DFT results

Compound & Space group & Case & Functional & Remark & Result \\
\hline
Li$_{4}$NpO$_{5}$ & #87 & - & HSE & - & computed band gap 4.05 eV \\
TiP-type hafnium monophosphide & - & negative charge carriers (e⁻) & r²SCAN with spin–orbit coupling & The undoped crystal's own electrons and holes change the coefficient by 10 μV/K or more up to 10²¹ per cm³ at 300 K, up to 10²¹ at 600 K and up to 10²¹ at 900 K, and the second set's often at heavier doping and lower temperature too. Those values hang on the overlap, and on giving electrons and holes the same relaxation time. r2SCAN can close a real gap & Seebeck coefficient at 300 K (doping 1e+20 per cm³) -16 μV/K; Seebeck coefficient at 300 K (doping 1e+21 per cm³) -15 μV/K \\
HgAl$_{2}$S$_{4}$ & #82 & holes & HSE06 with spin–orbit coupling & - & highest power factor over relaxation time (300 K) 37 ×10¹⁰ W/(m K² s); highest power factor over relaxation time (600 K) 44 ×10¹⁰ W/(m K² s); highest power factor over relaxation time (900 K) 44 ×10¹⁰ W/(m K² s) \\
YScZr$_{2}$As$_{4}$ & #10 & - & r²SCAN & - & field gradient Vzz (Y) 0.57 ×10²¹ V/m²; field gradient's asymmetry (Y) 0.63; field gradient Vzz (Sc) 0.44 ×10²¹ V/m²; field gradient's asymmetry (Sc) 0.32; quadrupole coupling size (Sc) 2.33 MHz; highest NQR line (Sc) 0.494 MHz \\
Ba$_{2}$Ge$_{2}$Te$_{5}$ & #33 & I atom occupying a Te lattice site (I$_{Te}$), 4a site at x = 0.08, y = 0.7, z = 0.55, growth conditions giving the lowest defect formation energy & r²SCAN+rVV10 with HSE06 band edges & - & formation energy with Fermi level at valence band top (charge +1) -0.19 eV; formation energy with Fermi level at valence band top (charge 0) 0.89 eV; formation energy with Fermi level at valence band top (charge -1) 2.04 eV \\
Rb$_{4}$Pa$_{3}$NpO$_{12}$ & #229 & - & r²SCAN & - & energy above hull 13 meV/atom; cohesive energy 6.28 eV/atom; density 7.29 g/cm³; formation energy with spin-orbit coupling -3.277 eV/atom \\
AuBa₄N & Cmcm, No. 63 & - & r²SCAN & - & formation energy -0.55 eV per atom \\
RbCrP$_{2}$O$_{7}$ & #14 & - & r²SCAN+U & - & energy above hull 0.0 meV/atom; density 3.51 g/cm³ \\